LaPtIn in P-62m | r2SCAN | volume of the conventional unit cell (Z = 3) 216.0 Å³
Ta3Sb5O16 in P1 | r2SCAN | unit cell volume 323.3 Å³ | number of atoms in the cell 24 | volume per atom 13.47 Å³
Nb4Mn in I4/m | r2SCAN | cell volume V (Z = 2) 165.4 Å³
CrMn2Br6 in C2/m | rev-vdW-DF2 | cell volume (Z = 2) 473.9 Å³
Cs2BiF6 in P-3m1 | PBEsol | cell volume V 182.7 Å³ | number of formula units Z 1 | volume per atom 20.30 Å³
TaVGa2 in Pm | r2SCAN | cell volume (Z = 1) 61.28 Å³
B1 baria | SevenNet-0 (machine-learned potential) | unit cell volume (Z = 4) 176.2 Å³
WCr2PtN in P4/mmm | r2SCAN | unit cell volume (Z = 1) 62.77 Å³
SrAcRh in Pnma | r2SCAN | cell volume V 378.0 Å³ | number of atoms in the cell 12
Na2Sn(SO4)2 in R-3m | r2SCAN | cell volume (hexagonal axes) 476.2 Å³ | number of formula units Z 3 | volume per atom 12.21 Å³
K2BaPtO4 in I-4m2 | SevenNet-0 (machine-learned potential) | unit cell volume (Z = 2) 299.9 Å³
La2Co2O5 in Pnma | r2SCAN+U | unit cell volume (36 atoms) 498.2 Å³
Zr4MgSiC2 in P-6m2 | PBEsol | cell volume V (8 atoms) 137.7 Å³ | volume per atom 17.21 Å³
Ti5NbCo6 in Immm | BEEF-vdW | cell volume (24 atoms) 317.6 Å³ | volume per atom 13.23 Å³
TiHfCAs in P-6m2 | r2SCAN-L | cell volume V 117.2 Å³ | number of formula units Z 2 | volume per atom 14.65 Å³
Mn4AlSi3N8 in P1 | r2SCAN | cell volume 172.0 Å³ | number of atoms in the cell 16 | volume per atom 10.75 Å³